Simulation summary

According to r2SCAN+D3(BJ), 4H-zinc sulfide has a cell volume V (8 atoms) of 154.2 Å³.
According to PBEsol, trigonal RuCoNiAl$_3$ in P3m1 has a unit cell volume (Z = 1) of 72.49 Å³.
At the SevenNet-l3i5 (machine-learned potential) level, tetragonal YAl$_3$N$_4$ in I$\bar{4}$2m shows a unit cell volume (16 atoms) of 197.6 Å³ and a volume per atom of 12.35 Å³.
According to MACE-MPA-0 (machine-learned potential), monoclinic NiAl$_2$S$_4$ in C2/m has a unit cell volume of 234.1 Å³ and a number of atoms in the cell of 14.
At the MACE-MPA-0 (machine-learned potential) level, tetragonal GeHfSn$_2$O$_8$ in P$\bar{4}$m2 shows a volume of the unit cell of 332.4 Å³ and a number of atoms in the cell of 12.
At the r2SCAN level, orthorhombic NH$_4$Cd$_2$F$_5$ in Pnma shows a cell volume V (48 atoms) of 489.6 Å³.
At the optPBE-vdW level, orthorhombic CaNiIn$_2$ in Cmcm shows a cell volume of 352.0 Å³, a number of formula units Z of 4 and a volume per atom of 22.00 Å³.
At the r2SCAN level, monoclinic Ag$_3$Pd$_2$Sn in C2 shows a cell volume (Z = 2) of 204.9 Å³.